First-principles data

Crystal & Symmetry & Method & Result & experimental value \\
\hline
CsYbS2 & R-3m & r2SCAN+rVV10 & volume per atom 27.9 A^3/atom & - \\
PbAl12O19 & P63/mmc & r2SCAN meta-GGA & energy above the convex hull 6 meV per atom; cohesive energy 6.30 eV/atom; crystallographic density Dx 4.68 g/cm^3; formation energy with SOC -3.163 eV/atom & density 4590 kg/m³ \\